Simulation summary

| crystal | symmetry | case | theory | drift mobility at 300 K [cm²/(V s)] | weighted mobility at 300 K [cm²/(V s)] | diffusion coefficient at 300 K [cm²/s] | momentum relaxation time at 300 K [fs] | acoustic branches share of resistance to nearest 5 percent | conductivity mass at 300 K [m_e] |
|---|---|---|---|---|---|---|---|---|---|
| MgZnSe2 | P-4m2 | holes | PBEsol on HSE06 bands + SOC | 34 | 50 | 0.88 | 19 | 10 | 0.96 |
| CuAu-ordered GaAs₀.₅P₀.₅ | - | valence-band holes | PBEsol on HSE06 bands + SOC | 370 | 130 | 9.6 | 94 | 20 | 0.44 |